DFT results

crystal, symmetry, case, method, remark, result
L12 TiCo3, Pm-3m, (110)-plane biaxial strain: +1.5%, WC, -, DOS near E_F (about ±0.2 eV) 1.240 states/eV per atom; Fermi velocity averaged over the Fermi surface 2.327 10⁵ m/s; spin polarization near E_F -56.74 %; largest local magnetic moment (spin contribution) 1.075 Bohr magnetons
La2MgHfO6, P21/c, -, r2SCAN, -, band center of the strongest IR absorption 235 cm-1; highest infrared intensity among the vibrational modes 986 km/mol; sum of IR intensities 9253 km/mol; highest infrared-active longitudinal optical mode frequency 639 cm-1
C13H20Br2N4Ni, P-1, -, r2SCAN+rVV10, -, enthalpy of formation -0.14 eV atom⁻¹
Zr2N2Se, P63/mmc, O substitutional on N (ON), HSE06, -, (+1/0) defect level above the top of the valence band 1.14 eV; (+1/0) defect level below the bottom of the conduction band 0.01 eV
strontium gallate, P21/c, -, r2SCAN, -, Frohlich constant for electrons 2.28; electron polaron binding energy E_p 117 meV; polaron mass for electrons 0.59 mₑ; average energy of the polar longitudinal-optic modes 50 meV
NbRh0.25Fe0.75P, Pnma, randomly substituted solid solution, r2SCAN, -, cell volume per atom 13.0 Å^3/atom
Ag2ZnAlF7, Imma, -, r2SCAN, -, average volume of silver atoms by Bader partitioning 19.2 Å3; average volume of zinc atoms by Bader partitioning 8.3 Å3; average volume of aluminum atoms by Bader partitioning 3.0 Å3; average volume of fluorine atoms by Bader partitioning 12.7 Å3
BaSn2(10-11) surface, P-3m1, -, r2SCAN+rVV10, -, vacuum work function 3.46 eV
CsHHfF6, P1, -, PBEsol, without LO-TO splitting, highest Γ-point phonon frequency 1549 cm-1
AlFBrI, R3m, same cell size and shape as ScFBrI, rVV10, -, min. optical phonon freq. at Γ (imag. as negative) -206.1 cm-1
delafossite silver cobalt oxide, R-3m, -, r2SCAN+U, -, energy separation between the two highest valence bands 0.83 eV
Mn3Fe4, R3, "Al substitutional on Fe (AlFe) (site 2 of 2), on 1 of 20 sublattice sites", PBEsol+DMFT, doubtful: the result may owe much to the strain of another method's geometry, long-time d-shell moment in the paramagnet (maximum over sites) 3.106 Bohr magnetons; maximum equal-time d-shell moment 3.399 Bohr magnetons
ScMgNi2, Fm-3m, -, r2SCAN, -, small-sphere absorption in water over the 400–700 nm range 23 μm²/μm³; small-sphere absorption in water over the 700–1350 nm range 6.6 μm²/μm³
HfZr5Al2, Pbam, -, r2SCAN, -, shear modulus G 61.2 GPa; modulus of elasticity 153 GPa; Poisson's ratio 0.25; density 6.86 g cm⁻³; bulk modulus under hydrostatic loading 104 GPa; universal anisotropy index (5G_V/G_R + K_V/K_R − 6) 0.61
ZrMn6Fe6, Cm, -, r2SCAN, -, shortest Fe–Fe distance 2.35 Å; shortest Mn–Mn distance 2.45 Å; d_NN(Mn–Fe) 2.48 Å; d_NN(Zr–Mn) 2.91 Å
Rb2BaPuO5, Immm, -, HSE06, -, theoretical E_g 2.72 eV
antimony pentoxide(2 0 -1) surface, C2/c, "terminated by O (out of 3 O), with a half layer of Sb, O, 2 O (out of 3 O) and O beneath", r2SCAN, "The electron affinity lies outside the usual range, so it may be wrong", surface energy 1.32 J m-2
Rb2Th2S5, Cmce, at 300 K, r2SCAN+rVV10, -, κ-weighted median phonon group velocity for transport along the most conductive direction 1.9 km/s; median phonon scattering time for heat-carrying modes in the direction of best heat conduction 12 ps
Ge5Si11, Cm, "P substitutional on Ge (PGe), 2a site at x = 0.53, y = 0, z = 0.61, growth conditions giving the lowest defect formation energy", r2SCAN with HSE06 band edges, -, formation energy E_f of the defect with charge +1 for a Fermi level at the top of the valence band -0.08 eV; formation energy E_f of the defect with charge 0 for a Fermi level at the top of the valence band 0.94 eV
VWCoIr, Pmmm, -, r2SCAN, -, "bare plasma frequency ω_pl 5.75 eV; root-mean-square Fermi velocity 4.70 ×10⁵ m/s; bulk resistivity × electron mean free path 7.74 ×10⁻¹⁶ Ω m²; ω_p,min 3.81 eV; ħω_p (max) 6.57 eV; ρλ along the most favorable axis 5.75 ×10⁻¹⁶ Ω m²"
LaRu2GeAs, I4mm, -, r2SCAN, -, "bare plasma frequency ω_pl 3.90 eV; root-mean-square Fermi velocity 4.76 ×10⁵ m/s; bulk resistivity × electron mean free path 17.2 ×10⁻¹⁶ Ω m²; ω_p,min 3.06 eV; ħω_p (max) 5.17 eV; ρλ along the most favorable axis 10.4 ×10⁻¹⁶ Ω m²"
RbMn2Cl5, Cmcm, -, r2SCAN+U+rVV10, -, d_NN(Mn–Cl) 2.47 Å; d_NN(Rb–Cl) 3.19 Å
BeZnSi2P4, I-4, -, HSE06 with spin–orbit coupling, -, ratio of electrical conductivity to relaxation time at 900 K without doping 7e-05 ×10¹⁸ per Ω m s
TlTeS, Cmcm, 4.5 GPa, PBEsol, doubtful, DOS near E_F (about ±0.2 eV) 0.373 states/eV per atom